Hf24InSi15 in Imm2, (101) surface by r²SCAN => surface energy per unit area 2.18 J/m²
VMn2Al5(100) in #139, 3.8 Å thick layer by SevenNet-0 (machine-learned potential) => surface energy per unit area 1.65 J/m²
Ti3Ge(110) in #82 by LDA => surface energy per unit area 2.01 J/m²
HfNbMn2(110) in #225, 4.3 Å thick layer by PBEsol+SOC => surface energy per unit area 2.37 J/m²
Sc3Ru2Ga(101) in #123, 12.2 Å thick layer by r²SCAN => surface energy per unit area 2.07 J/m²
NaAuNb4Br4F24(02-1) in #2 by r2SCAN+rVV10 (remark: perhaps lowered by a distortion) => surface energy per unit area 0.32 J/m²
YCoC2(100) in #38, spin-paired calculation by r²SCAN => surface energy per unit area 1.98 J/m²
Mo2Si(211) in #140 by r²SCAN => surface energy per unit area 2.45 J/m²
SrPd4Bi12 in Im-3, (110) surface by r2SCAN+rVV10 (remark: perhaps lowered by a distortion) => surface energy per unit area 0.69 J/m²
GaAl2N3(101) in #8 by r²SCAN => surface energy per unit area 2.23 J/m²
In(10-10) in #176, 10.1 Å thick layer by PET-OMat-S (machine-learned potential) => surface energy per unit area 0.31 J/m² [observed: In (I4/mmm): mean surface energy = 0.63 J/m² (generally measured just below the melting point)]
SrIrPdGaSn in P4/nmm, (100) surface, ending in SrIrPdGaSn over SrIrPdGaSn by r²SCAN => surface energy per unit area 0.98 J/m²
Hf2CoSn(010) in #11, 5.4 Å thick layer by GGA-PBEsol => surface energy per unit area 1.87 J/m²
ZrNiZn4(210) in #51, spin-paired calculation by r²SCAN => surface energy per unit area 1.65 J/m²
zinc-blende CdSe(331) in #216 by r2SCAN+rVV10 (remark: may be polar) => surface energy per unit area 0.64 J/m²
HfCoAl2 in Cmcm, (112) surface, no spin by r²SCAN => surface energy per unit area 2.08 J/m²